* rubidium potassium silver telluride RbKAg₂Te₂ (P4mm, #99): HSEsol volume of the conventional unit cell (6 atoms) 184.7 Å³
* Ni₄BP (Pmc2₁, #26): r²SCAN conventional cell volume (Z = 2) 116.9 Å³
* SnGeO₄ (Cmmm, #65): rev-vdW-DF2 unit cell volume (12 atoms) 134.7 Å³, volume per atom 11.23 Å³
* hafnium niobium zinc carbide HfNbZnC (P-3m1, #164): r²SCAN unit-cell volume 123.2 Å³, number of atoms in the cell 8, volume per atom 15.40 Å³